W5Ge3 in I4/mcm by r2SCAN meta-GGA => bare conduction-electron plasma energy E$_p$ 3.34 eV, lowest plasmon energy 23.45 eV, solar absorptivity of the opaque material 39 %, visible light transmittance of a 10 nm film 21 %, width of the photon-energy range with hyperbolic dispersion 0.00 eV, ⟨ε$_2$^inter⟩ (800–2500 nm) 56
ErNiGa4 in Cmcm by r2SCAN meta-GGA => E$_f$ -0.56 eV atom⁻¹
ZnSnVF$_6$ in P$\bar{3}$1c, No. 163 by r2SCAN+U and HSE06 => high-frequency dielectric constant 2.70, lattice contribution to the permittivity ε$_{latt}$ 15.3, refractive index 1.64, n$_{max}$ − n$_{min}$ 0.008, reflectance R (hν < E$_g$) 0.059, electronic contribution to the polarizability 11.2 Å³ per formula unit
V$_2$MoCr in R$\bar{3}$m, No. 166 by r2SCAN meta-GGA => volume 13.6 Å³/atom